DFT results

- CoKO2 in P63/mmc: r2SCAN elastic modulus C13 70.73 GPa, elastic modulus C33 268.3 GPa, elastic modulus C44 70.16 GPa, Poisson's ratio (Hill) 0.248, longitudinal sound velocity vl (polycrystalline) 7.385 km s⁻¹, polycrystalline shear wave velocity 4.275 km s⁻¹
- monolayer MoSe2 on Ti(10-11): r²SCAN+rVV10 (remark: the sheet didn't stay whole) ideal work of separation (unrelaxed) 2.754 J m-2, monolayer–substrate separation 1.832 angstrom, contact work function 4.127 eV, vacuum level shift on adding the 2D layer 0.535 eV
- ScLiSiO4 in Pnma, electrons as charge carriers: r²SCAN+SOC Seebeck coefficient at 600 K and a carrier concentration of 1e+18 cm⁻³ -801 μV K⁻¹, Seebeck coefficient at 600 K and a carrier concentration of 1e+19 cm⁻³ -603 μV K⁻¹, Seebeck coefficient at 600 K and a carrier concentration of 1e+20 cm⁻³ -406 μV K⁻¹, Seebeck coefficient at 600 K and a carrier concentration of 1e+21 cm⁻³ -216 μV K⁻¹
- Fe0.75Mn0.25Pt in P4/mmm, random alloy: r2SCAN (remark: One of its two starts of the spins gave no result, and may have been far lower, so its energies are only upper limits) E_f -0.41 eV per atom